| Compound | Space group | System | Method | Result |
|---|---|---|---|---|
| BaCaAlF7 | P2/c | - | hybrid DFT (HSE06) | high-frequency relative permittivity 2.14; refractive index n 1.46; birefringence δ 0.014; normal-incidence reflectance below the band gap 0.035; electronic part of the polarisability (αel) 8.88 Å³ per formula unit |
| wurtzite beryllia | P6₃mc | substitutional gallium impurity at the beryllium site | r²SCAN with HSE06 band edges | zero-phonon transition energy for hole capture by the q = -1 defect 6.95 eV; relaxation energy for hole capture in charge state -1 1.83 eV; average phonon energy for hole capture in charge state -1 82 meV; HR factor S, lower limit (h⁺ capture, charge state -1) 22.4; classical barrier height Eb for nonradiative h⁺ capture at q = -1 3.60 eV; Eem (radiative h⁺ capture, initial charge -1) 5.13 eV |
| Sb₄S₂TeSeCl₄ | Cm | - | DFT (LDA) | me* 0.51 m_0 |
| La₂SbTe | Pmmn | - | r²SCAN+rVV10 | Im ε_inter at ħω = 3 eV 8.1; Im ε_inter at ħω = 5 eV 8.7 |